{"formula": "K₃Tl₃SnBr₈", "sg": "#166", "xc": "r²SCAN+rVV10", "hole effective mass in the ab plane [m_0]": 4.0, "hole eff. mass (c direction) [m_0]": 8.9}